crystal & space group & functional & electron mobility μn in the solar cell [cm2/V·s] & μh in the photovoltaic cell [cm2/V·s] \\
\hline
Cu3In3Ga2P2S6 & Cm & AMSET (on r2SCAN's bands) & 825.1 & 33.4 \\